Calculated properties

We ran r2SCAN+D3 on amorphous Sb16Ga11Te56.2Se16.8 (remark: a learned potential made the glass) and found that its formation energy is -0.117 eV atom⁻¹.
When melt-quenched amorphous Ga–As–Te (14 at.% Ga, 7 at.% As and 79 at.% Te) is calculated with r2SCAN+D3 (remark: a learned potential made the glass), the formation energy is -0.032 eV atom⁻¹.